Formula & Space group & System & Method & Remark & Surface electron affinity [eV] \\
\hline
half-Heusler TiPtSn (111) & F$\bar{4}$3m & Sn-terminated, with Pt beneath, from the bulk band edges & HSE06 & - & 3.2 \\
TmWO$_{4}$Cl (010) & P$\bar{1}$ & Cl-terminated, with O beneath, from the bulk band edges & r2SCAN & 4f levels left out & 4.6 \\
double perovskite Ba$_{2}$YSbO$_{6}$ (100) & - & YSbO$_{4}$-terminated, with O beneath, from the bulk band edges & r2SCAN & - & 0.8 \\
2H delafossite YCuO$_{2}$ (10$\bar{1}$0) & - & CuO$_{2}$-terminated, with 2 Y beneath, from the bulk band edges & r2SCAN & - & 2.1 \\
CdGeN2 & I-42d & (110) surface, 5.2 Å film & r2SCAN+D3(BJ) & - & 4.3 \\
Fr2NaFeCl6 & Fm-3m & (110) surface, 7.3 Å film & r2SCAN & - & 5.0 \\
Fe$_{7}$(PO$_{4}$)$_{6}$ (010) & P$\bar{1}$ & terminated by O (out of FeO$_{3}$), with FeO$_{2}$ (out of FeO$_{3}$) and P beneath, from the bulk band edges & r2SCAN+U & - & 5.1 \\
SiSe$_{2}$ & P$\bar{4}$m2 & nanosheet, 2 ML & rVV10 & - & 4.1 \\
BiInO$_{3}$ (11$\bar{2}$0) & R3c & 11.7 Å slab & PBEsol & - & 3.8 \\
WMoS4 & Cm & sheet, 1 layer & HSE06+D3 & - & 3.9 \\
Ca$_{2}$NbN$_{3}$ (11$\bar{1}$) & C2/c & terminated by a half layer of Ca$_{2}$N$_{2}$, with CaNb beneath, from the bulk band edges & HSE06 & - & 1.4 \\
ordered Ga$_{0.2}$Al$_{0.8}$Sb (010) & Imm2 & AlSb-terminated, with AlSb, AlSb and AlSb beneath, from the bulk band edges & HSE06 & - & 3.5 \\